Simulation summary

[HSE06] Fe3Nb3SO11 (P1, triclinic), far pair (remark: not the ground state; doubtful: it includes the strain energy of another functional's geometry): interaction energy of the pair (negative for attraction) = -0.957 eV
[SevenNet-l3i5 (machine-learned potential)] Ta2Ru3Al (P4/mmm): bulk modulus = 253 GPa
[PBEsol+DMFT] Ta2WVS8 (P3m1): largest lasting moment of a d shell in the paramagnet = 0.565 μB, largest instantaneous moment of a d shell = 1.834 μB, mass enhancement of the quasiparticles = 1.232
[GGA-PBEsol] Ca2PtSe (R-3m, rhombohedral): computed smallest direct gap = 0.934 eV
[HSE06] BiMg2O4 (Fd-3m, cubic) (remark: without spin-orbit coupling): least vertical distance from the electrons' band to the next, near its edge, in HSE06, up to 5 eV = 0.19 eV
[r2SCAN shifted to the HSE06 gap] SrCoIO6 (P312): onset of direct absorption at 1 per μm = 4.44 eV, computed onset above band gap = 0.26 eV, onset of direct absorption at 10 per μm = 4.62 eV, direct absorption at 589 nm = 0.00 per μm, efficiency of an ideal solar cell 0.5 μm thick by direct absorption = 0.0 %
[HSE06] BaSr2O3 (Immm, orthorhombic), H interstitial (H_{i}): transition level above valence band (+1/-1) = 2.89 eV, transition level below conduction band (+1/-1) = 1.04 eV
[r²SCAN] RuGa3(111) surface (P42/mnm, tetragonal), 2 Ga termination above Ru, from the bulk band edges: surface ionization energy = 4.60 eV
[r²SCAN] CaZn2 (P6/mmm): resistivity times mean free path along worst axis = 10.6 ×10⁻¹⁶ Ω m²
[r2SCAN+rVV10] TiSn2O4 (P42/mbc, tetragonal): electron self-trapping energy = 0.29 eV, depth of the self-trapped electron's level = 0.92 eV
[r²SCAN] BeSiAsP(110) surface (Cc, monoclinic), half a layer of Be termination above As: mean surface energy = 1.35 J/m², mean tensile surface stress averaged over directions = 1.4 N/m
[r2SCAN+rVV10] Hg3Cd8FeTe12 (P1): largest atomic moment = 3.37 μB, magnetisation = 0.00 T, lead of parallel spins over the best other order = -10 meV per magnetic atom
[r²SCAN] Sr2TiO3F2 (P4/nmm, tetragonal): mean phonon frequency (Sr) = 144 cm-1, mean phonon frequency (Ti) = 353 cm-1, mean phonon frequency (O) = 411 cm-1, mean phonon frequency (F) = 242 cm-1
[r2SCAN+rVV10] NbAs2(001) (C2/m)/Au(110) (Fm-3m) interface, coincidence cell 2: work of separation = 2.35 J/m², shortest distance across = 2.60 Å, contact potential = -1.05 eV
[r2SCAN+rVV10] AlVTe2O8 (P21/c, monoclinic): elastic constant (C44) = 46.4 GPa, elastic constant (C55) = 49.6 GPa, elastic constant (C66) = 43.3 GPa, elastic constant (C15) = -11.6 GPa, elastic constant (C25) = -9.1 GPa, elastic constant (C35) = -32.2 GPa
[r²SCAN] Ba6RhAgAu2 (R3, rhombohedral): electrons per atom (filled shells, Ba 5p) = 6.0, band centre from the Fermi level (filled shells, Ba 5p) = -14.24 eV, electrons per atom (filled shells, Rh 4d) = 9.1, band centre from the Fermi level (filled shells, Rh 4d) = -1.74 eV, electrons per atom (filled shells, Ag 4d) = 9.9, band centre from the Fermi level (filled shells, Ag 4d) = -4.93 eV
[r²SCAN] Sr2Cu3O5(100) surface (Cmmm, orthorhombic), 7.8 Å film: mean distance to the nearest neighbour = 1.996 Å, distance between the film's outermost nuclei = 6.158 Å, shortest distance between two atoms = 1.844 Å
[DD-r2SCANH] strontium scandate (Ama2, orthorhombic): computed smallest direct gap = 6.494 eV
[r2SCAN+rVV10 shifted to the HSE06 gap] (C6H8N2)(C6Br2F4) (P-1, triclinic): refractive index at long wavelengths = 1.75, electronic permittivity = 3.05, refractive index at 589 nm = 1.79, birefringence at long wavelengths = 0.296, birefringence at 589 nm = 0.325, Abbe number = 26
[r²SCAN] Y8Cu2S (C2/m, monoclinic): mean Bader charge (Y) = 0.80 e, mean Bader charge (Cu) = -2.33 e, mean Bader charge (S) = -1.77 e
[MACE-MPA-0 (machine-learned potential)] Ba3Be3AsP2H3 (R3, rhombohedral): volume = 18.1 Å³/atom
[r²SCAN] Mg2Sb (C2/m, monoclinic): states at Fermi level with spin-orbit coupling = 0.31 per eV per atom
[r2SCAN+rVV10] Nb(110) on top of rhombohedral perovskite-type LaAlO3(10−10) (remark: this method failed a lab check: a work of adhesion's change between two substrates): work of separation = 1.78 J/m², work of adhesion (at most twice the metal's surface energy) = 1.78 J/m², contact angle = 106 degrees
[r²SCAN] Y5Mg13Cu5 (Cmcm, orthorhombic): elastic constant (C11) = 65.5 GPa, elastic constant (C12) = 53.1 GPa, elastic constant (C13) = 47.0 GPa, elastic constant (C22) = 73.5 GPa, elastic constant (C23) = 27.4 GPa, elastic constant (C33) = 83.1 GPa
[r2SCAN with HSE06 band edges] GaN(000-1) with a Rh2P overlayer (remark: this method failed its lab check): electron barrier = 2.43 eV, hole barrier = 0.72 eV
[r²SCAN] MgNi3Rh3P4 (P-6m2, hexagonal): interband ε2 (0.5 eV) = 40, interband ε2 (0.75 eV) = 40, interband ε2 (1 eV) = 38, interband ε2 (1.25 eV) = 31, interband ε2 (1.5 eV) = 25, interband ε2 (2 eV) = 17
[HSEsol] Cd31TeSe24S8 (Cm): computed band gap = 0.81 eV
[r²SCAN] Cr3PdN (P-4m2, tetragonal): elastic constant (C11) = 265 GPa, elastic constant (C12) = 104 GPa, elastic constant (C13) = 79.6 GPa, elastic constant (C33) = 275 GPa, elastic constant (C44) = 75.1 GPa, elastic constant (C66) = 73.9 GPa
[r2SCAN+U+rVV10] NiC4O4·4H2O (C2/c, monoclinic): hole mass (along c) = 1.3 m_e, hole mass (along b) = 4.9 m_e, hole mass (normal to the bc plane) = 12 m_e
[r2SCAN+rVV10] amorphous 33.3In2O3–32HfO2–18.7ZnO–16SnO2 (mol%) (remark: a learned potential made the glass): harmonic heat capacity (500 K) = 0.395 J/(g K), harmonic heat capacity (600 K) = 0.407 J/(g K)
[r2SCAN+rVV10] ordered Sr0.25Ca0.75Te (Cmmm, orthorhombic), at 300 K: lattice thermal conductivity = 7.5 W/(m K), isotopically pure lattice thermal conductivity = 7.7 W/(m K), lattice thermal conductivity in 100 nm grains = 4.2 W/(m K), lattice thermal diffusivity = 6.2 mm²/s, isochoric heat capacity = 1.21 MJ/(m³ K), heat capacity weighted anharmonic linewidth percent of frequency = 1.3
[r²SCAN] Mg3ZrRh2 (Amm2, orthorhombic): interband ε2 (3 eV) = 16, interband ε2 (5 eV) = 7.8